Calculated properties

| crystal | symmetry | functional | remark | result |
|---|---|---|---|---|
| CsKLuInCl$_{6}$ | R3 | r2SCAN | doubtful | direction-averaged hole mass m$_{h}$ (harmonic mean) 1.069 mₑ |
| Cu$_{2}$HgSiSe$_{3}$S | Cm | HSE06 | - | direction-averaged hole mass m$_{h}$ (harmonic mean) 0.325 mₑ; alloy formation enthalpy from the I$\bar{4}$2m parent compounds Cu$_{2}$HgSiS$_{4}$ and Cu$_{2}$HgSiSe$_{4}$ 3.171 meV per atom |